Ag2NOF7 (P21); BSE on r2SCAN; oxygen K-edge XANES linear dichroic signal: 11.84 Mb; BSE core-exciton binding energy of the first O K-edge peak: 4.9 eV
beta-zinc phosphate; BSE on r2SCAN; oxygen K-edge XANES linear dichroic signal: 1.58 Mb; BSE core-exciton binding energy of the first O K-edge peak: -2.5 eV